Task: estimate the r²SCAN result for TiMoC2 in R-3m.
Answer: unit cell volume (hexagonal axes, 12 atoms) 122.0 Å³

Q: What does CHGNet 0.3.0 (machine-learned potential) give for BaLaNiSbO6 in Cm, monoclinic?
A: The unit cell volume (20 atoms) is 269.6 Å³.

Q: What does HSE give for Ti5VRhNi in Pmm2?
A: The unit cell volume (Z = 1) is 118.2 Å³.

Task: estimate the r²SCAN result for La3MnSi5 in Fdd2, orthorhombic.
Answer: unit cell volume 1577 Å³, number of atoms in the cell 72 and volume per atom 21.90 Å³